Fe3InSn2 intermetallic in P6/mmm, no. 191 was studied in r2SCAN, where its conventional cell volume (6 atoms) equals 108.7 Å³ and its volume per atom equals 18.12 Å³.
Within PET-OMAD-S (machine-learned potential), Hg5S3SeTe in Imm2, no. 44 is found to have a volume of the unit cell (20 atoms) of 555.0 Å³.
Within r2SCAN, CoCuFeN4NiSr2 in P21/m, no. 11 is found to have a cell volume V (20 atoms) of 306.2 Å³.
TaAl2 intermetallic in P4/nmm, no. 129 was studied in r²SCAN+SOC, where its unit cell volume (Z = 2) equals 104.9 Å³.